DFT results

| Crystal | Space group | Theory | Result |
|---|---|---|---|
| erbium stannate | Fd3̄m | r2SCAN | √⟨u²⟩ per Cartesian component for Er at 0 K 0.032 Å; √⟨u²⟩ per Cartesian component for Sn at 0 K 0.028 Å; √⟨u²⟩ per Cartesian component for O at 0 K 0.054 Å |
| YCu₂O₄ | C2/c | r2SCAN | √⟨u²⟩ per Cartesian component for Y at 0 K 0.034 Å; √⟨u²⟩ per Cartesian component for Cu at 0 K 0.037 Å; √⟨u²⟩ per Cartesian component for O at 0 K 0.053 Å |